Calculated properties

Pr2NF3 in No. 12; r²SCAN (remark: 4f levels left out); energy above the hull (EAH) 0.0 meV/atom; D_calc 6.07 g/cc
MgZnSe2 in No. 156; r²SCAN; electron effective mass 0.16 m₀
Ra2MgNpO6 in No. 225; r²SCAN; me* (DOS) 26 m₀; effective conduction band density of states (300 K) 3.3e+21 cm^-3; spacing of the two lowest conduction bands in the spin channel of the CBM 0.00 eV; density of states effective mass of holes 30 m₀; 300 K effective density of valence-band states NV 4.2e+21 cm^-3; ΔE to next VB (same spin) 0.49 eV
Cu3PS4 in Pmn21; RPBE; formation energy from the elements -0.21 eV atom⁻¹
RuIrGa2 in No. 123; r²SCAN; electronic density of states N(EF) with SO coupling 0.29 per eV per atom
NiCrV4O12 in No. 1; r²SCAN+U; on-site magnetic moment m_Ni -1.68 μ_B; on-site magnetic moment m_Cr 2.42 μ_B
KNaZnO2 in No. 15; r²SCAN; formation energy from the elements -1.52 eV atom⁻¹
alluaudite-type NaMnFe2(PO4)3; r²SCAN+U; minimum P–O interatomic distance 1.52 Å; minimum Fe–O interatomic distance 1.90 Å; minimum Mn–O interatomic distance 2.17 Å; minimum Na–O interatomic distance 2.34 Å
MoPd4 in No. 87; MEAM (force field); arithmetic mean of the Voigt and Reuss shear moduli 59.25 GPa; Hill Young's modulus EH 162.8 GPa; second-order elastic constant C11 280.5 GPa; second-order elastic constant C12 171.1 GPa; second-order elastic constant C13 191.3 GPa; second-order elastic constant C33 262.0 GPa
Ba2ZnSi2O7 in C2/c, Zn vacancy; r²SCAN with HSE06 band edges; zero-phonon line for electron capture in charge state -1 3.57 eV; lattice reorganization energy λ (e⁻ capture, initial q = -1) 1.25 eV; mean energy of the phonons coupled to electron capture by a center of charge -1 74 meV; lower bound on the Huang–Rhys factor S for electron capture in charge state -1 16.9; classical activation energy for non-radiative electron capture by a centre of charge -1 1.08 eV; emission peak energy for radiative electron capture in charge state -1 2.33 eV
Pm-3m CoGa(110) on P21/m Y2S3(10-1); r²SCAN+rVV10; smallest cross-interface atomic separation 2.22 Å; interface dipole barrier 0.60 eV
CuPt in P4/nmm; HSE06; min. optical phonon freq. at Γ (imag. as negative) 90.06 1/cm
BaHfSb2 in R-3m; HSE06; calculated Eg 0.00 eV
Y3HfNi8 in R3m; r²SCAN; unscreened Drude ħω_p 2.70 eV; minimum unscreened ħω_p over polarizations 2.48 eV; first (lowest) plasmon energy 13.43 eV; negative of the ratio of the real to the imaginary part of the permittivity at 633 nm 0.46; solar absorptivity of the opaque material 36 %; visible light transmittance of a 10 nm film 20 %
MgNi2O4 in I41/a, (101) surface, ending in half a plane of Ni over Mg, from the bulk band edges; HSE06; surface electron affinity χ 2.85 eV
Sc6Si2BiSe3 in No. 12; r²SCAN; mean imaginary part of the interband dielectric function from 800 to 2500 nm 10
V2MoGe6 in No. 21; r²SCAN; magnetic moment 0.00 μB/atom
K2MnBr4Cl2 in No. 12; r²SCAN+U+rVV10; energy above the hull (EAH) 60 meV/atom; D_calc 3.50 g/cc
ScGe3 in No. 63, (001) surface, 7.6 Å thin film; r²SCAN+SOC; mean density of states in a window of roughly ±0.2 eV centred on EF 0.351 states/eV per atom
CaAg2Te2 in No. 164; r²SCAN+rVV10; elastic stiffness constant C11 75.2 GPa; elastic stiffness constant C12 38.7 GPa; elastic stiffness constant C13 35.4 GPa; elastic stiffness constant C33 75.9 GPa; elastic stiffness constant C44 13.3 GPa; elastic stiffness constant C14 3.1 GPa
orthorhombic tantalum(V) nitride, p-type transport; HSE06 with spin–orbit coupling; highest power factor normalised by the relaxation time at 300 K 12 ×10¹⁰ W/(m K² s); highest power factor normalised by the relaxation time at 600 K 28 ×10¹⁰ W/(m K² s); highest power factor normalised by the relaxation time at 900 K 41 ×10¹⁰ W/(m K² s)
Na3BN2 in No. 14; a fit to the RPA's screening (on r²SCAN's bands); screening parameter μ 1.22 Å⁻¹
Zr6C5 in No. 12; HSE06; calculated Eg 0.00 eV
CuNiI4 in No. 5; r²SCAN+U+rVV10; calculated Eg 0.29 eV